Crystal & Functional & Volume of the conventional unit cell (Z = 4) [Å³] \\
\hline
B27 HfB & PET-OMAD-S (machine-learned potential) & 101.7 \\